## Na2PbS2 (space group P-3, No. 147)
r²SCAN results
unit cell volume: 371.2 Å³
number of atoms in the cell: 15

## Hg2SSe (space group P-4m2)
PET-MAD-S 1.6 (machine-learned potential) results
unit cell volume: 111.7 Å³
number of atoms in the cell: 4

## In2SeS (space group R3m, No. 160)
HSEsol results
unit cell volume (hexagonal axes, 12 atoms): 334.9 Å³
volume per atom: 27.91 Å³

## Mg2CdTe3 (space group I-4m2, No. 119)
r2SCAN+rVV10 results
unit cell volume (12 atoms): 405.5 Å³

## SnSi3 (space group P-4m2)
MS2 results
unit cell volume: 93.25 Å³
number of atoms in the cell: 4

## rubidium tetrafluoroaurate (space group Pm-3m, No. 221)
r²SCAN results
unit cell volume (18 atoms): 482.0 Å³

## LiVCrH6 (space group F-43m)
r²SCAN results
unit cell volume: 214.9 Å³
number of atoms in the cell: 36

## Y2ScAlO6 (space group C2/m, No. 12)
r²SCAN results
unit cell volume: 225.5 Å³
number of atoms in the cell: 20

## tin monosulfide (space group P63mc, No. 186)
r2SCAN+rVV10+SOC results
unit cell volume: 209.6 Å³
number of atoms in the cell: 8

## Rb2Hg3Pb2S8 (space group P-1, No. 2)
r²SCAN results
unit cell volume: 446.6 Å³
number of formula units Z: 1

## KAuCO3 (space group Pmma, No. 51)
HSE06+D3 results
unit cell volume: 178.1 Å³
number of formula units Z: 2
volume per atom: 14.84 Å³

## NaAlTe2 (space group Fdd2, No. 43)
r2SCAN+rVV10 results
unit cell volume (Z = 8): 1007 Å³
volume per atom: 31.48 Å³